[r²SCAN] ZrCu7Al5 (space group Imm2): product of λ and the phonons' mean square energy in r2SCAN, with any correction for spin-orbit coupling = 132 meV², logarithmic mean energy of the phonons that couple in r2SCAN, with any correction for spin-orbit coupling = 19.6 meV
[r²SCAN] Sc5N4 (space group R-3m): product of λ and the phonons' mean square energy in r2SCAN, with any correction for spin-orbit coupling = 436 meV², logarithmic mean energy of the phonons that couple in r2SCAN, with any correction for spin-orbit coupling = 38.3 meV